DFT results

## HgVCl3 in P-1, No. 2
r2SCAN+U+rVV10 results
net moment: 2.30 μB/formula unit

## Ba3Gd2Y2O9 in R3, No. 146
DFT (r2SCAN) results
net moment: 0.00 μB/formula unit

## Mn3FeB16 in P2/m, No. 10
DFT (r2SCAN) results
remark: the magnetic order is undecided
net moment: 0.6 μB/formula unit

## Mg2VO3 in I4/mmm
DFT (r2SCAN) results
net moment: 0.00 μB/formula unit

## Ba4Pd2Ge in I-42d, No. 122
DFT (r2SCAN) results
net moment: 0.00 μB/formula unit

## Cs2Bi4Se7 in P21/m, No. 11
r2SCAN+rVV10 results
net moment: 0.00 μB/formula unit

## LiCuO in I4/mmm, No. 139
DFT-PBE results
net moment: 0.00 μB/formula unit

## Co9Ge in Cmmm, No. 65
DFT (r2SCAN) results
net moment: 15.82 μB/formula unit